Fm-3m GeTe(111) on R-3m YOF(0001) by r²SCAN+rVV10 -> work per unit area to separate the interface into two free surfaces 0.223 J m-2, d_min (film–substrate) 2.55 Å, interfacial dipole shift 0.153 eV
hexagonal Mg(0001)/face-centered cubic Au(111) interface by r²SCAN+rVV10 -> work per unit area to separate the interface into two free surfaces 2.47 J m-2, d_min (film–substrate) 2.59 Å, interfacial contact potential -1.36 eV
body-centered cubic Ta(110)/tetragonal Ta₂B(211) interface by r²SCAN+rVV10 -> work per unit area to separate the interface into two free surfaces 5.60 J m-2, d_min (film–substrate) 2.26 Å, interfacial contact potential 0.30 eV
hexagonal ZnO(101̄0)/ε-ZnO₂H₂(101) interface by r²SCAN+rVV10 -> work per unit area to separate the interface into two free surfaces 1.35 J m-2, d_min (film–substrate) 1.60 Å, interfacial dipole shift 0.503 eV
orthorhombic Ni₃B(011)/polar orthorhombic ZrO₂(100) interface by r²SCAN+rVV10 (remark: this method failed a lab check: work of separation) -> work per unit area to separate the interface into two free surfaces 1.59 J m-2
Fd-3m Si(110) on Pnma GdAlO3(001) by r²SCAN+rVV10 -> work per unit area to separate the interface into two free surfaces 2.10 J m-2, d_min (film–substrate) 1.77 Å, interfacial dipole shift 2.22 eV
rhombohedral CsICl₂(101̄1)/tetragonal SnO₂(100) interface by r²SCAN+rVV10 -> work per unit area to separate the interface into two free surfaces 0.411 J m-2, d_min (film–substrate) 2.15 Å, interfacial dipole shift 0.448 eV
hexagonal Ti(0001)/B1 MgO(100) interface, lattice match 2 by r²SCAN+rVV10 (remark: this method failed a lab check: work of separation) -> work per unit area to separate the interface into two free surfaces 1.35 J m-2
orthorhombic BaMgF₄(010)/cubic HfO₂(110) interface by r²SCAN+rVV10 -> work per unit area to separate the interface into two free surfaces 0.960 J m-2, d_min (film–substrate) 2.20 Å, interfacial dipole shift -0.292 eV
Nb(110) deposited on TiSi-ended Ti₅Si₃(101̄1) by r²SCAN+rVV10 -> reversible work per unit area to separate the interface into two free surfaces 3.94 J m-2, metal–substrate work of adhesion Wa (not exceeding 2σ_metal) 3.94 J m-2, Young contact angle θY 54 °, interlayer distance at the interface 1.71 Å
bct In(001)/pyrite-type PdSb₂(100) interface by r²SCAN+rVV10 -> work per unit area to separate the interface into two free surfaces 1.15 J m-2, d_min (film–substrate) 2.70 Å, interfacial contact potential -0.632 eV
hexagonal CuScO₂(112̄0)/cubic Ge(100) interface by r²SCAN+rVV10 -> work per unit area to separate the interface into two free surfaces 0.937 J m-2, d_min (film–substrate) 1.87 Å, interfacial dipole shift -1.44 eV
Pt(001) on SrO-ended SrTiO3(001) (cubic perovskite structure) by r²SCAN+rVV10 (remark: this method failed a lab check: a work of adhesion's change between two substrates) -> reversible work per unit area to separate the interface into two free surfaces 1.34 J m-2, metal–substrate work of adhesion Wa (not exceeding 2σ_metal) 1.34 J m-2, Young contact angle θY 118 °
triclinic In₄Sn₃O₁₂(001)/tetragonal NaMgAs(001) interface by r²SCAN+rVV10 -> work per unit area to separate the interface into two free surfaces 1.15 J m-2, d_min (film–substrate) 2.13 Å, interfacial dipole shift 1.99 eV
Cu(001) deposited on PbWO₄(001) by r²SCAN+rVV10 (remark: this method failed a lab check: a work of adhesion's change between two substrates) -> reversible work per unit area to separate the interface into two free surfaces 0.880 J m-2, metal–substrate work of adhesion Wa (not exceeding 2σ_metal) 0.883 J m-2, Young contact angle θY 124 °
F-43m CuI(110) on F-43m NbFeSb(110) by r²SCAN+rVV10 -> work per unit area to separate the interface into two free surfaces 1.70 J m-2, d_min (film–substrate) 2.56 Å, interfacial dipole shift 0.308 eV
tetragonal YB₄(001)/tetragonal Ca₄Sb₂O(001) interface by r²SCAN+rVV10 (remark: this method failed a lab check: work of separation) -> work per unit area to separate the interface into two free surfaces 2.04 J m-2
Mn5Si3-type Ti₅Si₃(0001)/hexagonal Pt₂Ge(101̄0) interface by r²SCAN+rVV10 -> work per unit area to separate the interface into two free surfaces 4.87 J m-2, d_min (film–substrate) 2.38 Å, interfacial contact potential -2.24 eV
Fm-3m CaF2(110) on I-42d CuBSe2(101) by r²SCAN+rVV10 -> work per unit area to separate the interface into two free surfaces 0.525 J m-2, d_min (film–substrate) 1.40 Å, interfacial dipole shift -1.45 eV
CrSi2-type TaGe₂(101̄1)/cubic ZrRu(110) interface by r²SCAN+rVV10 -> work per unit area to separate the interface into two free surfaces 3.43 J m-2, d_min (film–substrate) 2.47 Å, interfacial contact potential 0.309 eV
inverse perovskite Ti₃InN(100)/rhombohedral CaCN₂(011̄2) interface by r²SCAN+rVV10 (remark: this method failed a lab check: work of separation) -> work per unit area to separate the interface into two free surfaces 1.14 J m-2
cubic Ir(100)/chalcopyrite MgGeP₂(001) interface by r²SCAN+rVV10 (remark: this method failed a lab check: work of separation) -> work per unit area to separate the interface into two free surfaces 4.01 J m-2
R-3m Y2C(0001) on P-3m1 Sb2Te(0001) by r²SCAN+rVV10 -> work per unit area to separate the interface into two free surfaces 2.19 J m-2, d_min (film–substrate) 2.98 Å, interfacial contact potential -0.364 eV
Na(110) deposited on BeAl₂O₄(100) by r²SCAN+rVV10 (remark: this method failed a lab check: a work of adhesion's change between two substrates) -> reversible work per unit area to separate the interface into two free surfaces 1.35 J m-2, metal–substrate work of adhesion Wa (not exceeding 2σ_metal) 0.53 J m-2, Young contact angle θY 0 °
trigonal CaCd₂As₂(0001)/hexagonal AcCl₃(101̄0) interface by r²SCAN+rVV10 -> work per unit area to separate the interface into two free surfaces 0.34 J m-2, d_min (film–substrate) 2.93 Å, interfacial dipole shift -0.52 eV
cubic InSb(110)/mullite-type Bi₂Al₄O₉(010) interface by r²SCAN+rVV10 -> work per unit area to separate the interface into two free surfaces 0.22 J m-2, d_min (film–substrate) 2.27 Å, interfacial dipole shift 0.54 eV
cubic antiperovskite Na₃OCl(100)/tetragonal CaO₂(001) interface by r²SCAN+rVV10 -> work per unit area to separate the interface into two free surfaces 1.03 J m-2, d_min (film–substrate) 2.21 Å, interfacial dipole shift -1.07 eV
P6/mmm MgB2(0001) on P63/mmc Ru(0001) by r²SCAN+rVV10 -> work per unit area to separate the interface into two free surfaces 5.54 J m-2, d_min (film–substrate) 2.06 Å, interfacial contact potential 0.645 eV
cubic RbAu(110)/sillenite-type Bi₁₂GeO₂₀(110) interface by r²SCAN+rVV10 -> work per unit area to separate the interface into two free surfaces 0.995 J m-2, d_min (film–substrate) 2.62 Å, interfacial dipole shift -1.39 eV
rhombohedral Sr₃P₂O₈(0001)/palmierite-type Ba₃P₂O₈(0001) interface by r²SCAN+rVV10 -> work per unit area to separate the interface into two free surfaces 1.33 J m-2, d_min (film–substrate) 2.75 Å, interfacial dipole shift 0.192 eV
P-6m2 WC(10-10) on Pm-3m Ni3Ge(100), fit 3 by r²SCAN+rVV10 -> work per unit area to separate the interface into two free surfaces 5.45 J m-2, d_min (film–substrate) 1.82 Å, interfacial contact potential 0.558 eV
monoclinic Pb₂O₃(101̄)/tetragonal AlInAs₂(112) [zincblende (110)] interface by r²SCAN+rVV10 -> work per unit area to separate the interface into two free surfaces 1.74 J m-2, d_min (film–substrate) 1.74 Å, interfacial dipole shift -0.132 eV